MnNiP in P6̄2m by DFT (r2SCAN) -> net moment per formula unit 0.00 μB
CaRh₅As₃ in Cmcm by r²SCAN+rVV10 -> magnetic moment 0.00 μB per formula unit